Fe₃GaO₆ [R32]
functional: r2SCAN+U
magnetic moment: 0.00 μB per formula unit

Dion–Jacobson layered perovskite CsLaNb₂O₇
functional: r2SCAN
magnetic moment: 0.00 μB/formula unit

As₂C₁₆Ge₆Ta₉Ti₁₁ [R-3m]
functional: r2SCAN
total magnetic moment per formula unit: 0.00 Bohr magnetons

AgGa₂ITe₃ [Cm]
functional: r2SCAN
total magnetic moment: 0.00 μB per formula unit

Dy₆Ni₂Pb [Immm]
functional: r2SCAN
remark: 4f moments left out
total magnetic moment: 0.00 μB/formula unit

Au₂NPdV₂ [P-3m1]
functional: r2SCAN
total magnetic moment per formula unit: 0.00 μB

Sc5Co4Fe [P4/mmm]
functional: PBEsol
magnetic moment: 0.17 μB per formula unit

rock-salt lanthanum monotelluride
functional: vdW-DF3-opt2
magnetic moment: 0.00 μB per formula unit

AlN₃SiSr [Cc]
functional: r2SCAN
magnetic moment per formula unit: 0.00 μB

Ga₉Rh₂Sc₃ [Immm]
functional: r2SCAN
net moment: 0.00 μB/formula unit

N₅ScW₂ [P-1]
functional: r2SCAN
net moment per formula unit: 0.00 μB

bismuth sesquioxide [Cmce]
functional: HSE06
magnetic moment: 0.00 μB/formula unit

holmium monophosphide [Fm-3m]
functional: LDA
remark: not the ground state; doubtful: the cells may be in different spin or electronic states, so their differences needn't come from the stated change
total magnetic moment per formula unit: 3.99 Bohr magnetons

Cr₂Se₂Te [R3m]
functional: rev-vdW-DF2
remark: another spin order may be lower
magnetic moment: 6.00 μB/formula unit

Heusler Ru2MnGa [Fm-3m]
functional: PBEsol
remark: in its own antiferromagnetic order
net magnetic moment: 0.00 μB/formula unit

CaHf₃N₄ [R-3m]
functional: r2SCAN
total magnetic moment: 0.00 μB per formula unit